Computed values

When Bi₃HgRh₂ in #42 is calculated with PBE, the cell volume (Z = 4) is 541.7 Å³.
We ran r2SCAN on Ar2NaIF6 in Fm-3m and found that its cell volume (40 atoms) is 702.8 Å³.
We ran BEEF-vdW on 1H-CaAlSi in P-6m2 and found that its cell volume is 67.14 Å³ and its number of formula units Z is 1.
We ran r2SCAN0 on HRbSbSc in #156 and found that its cell volume (4 atoms) is 125.1 Å³.
When Ni5BeGeSi in Amm2 is calculated with r2SCAN, the cell volume (Z = 2) is 167.4 Å³.
We ran r2SCAN on La2MnRh4Sb3 in P-4m2 and found that its cell volume is 210.3 Å³, its number of atoms in the cell is 10 and its volume per atom is 21.03 Å³.
When IrPt in P4/mmm is calculated with PET-OMAD-S (machine-learned potential), the cell volume (2 atoms) is 29.06 Å³ and the volume per atom is 14.53 Å³.
When GdMoO₄ in #141 is calculated with MACE-MPA-0 (machine-learned potential), the cell volume (24 atoms) is 371.8 Å³ and the volume per atom is 15.49 Å³.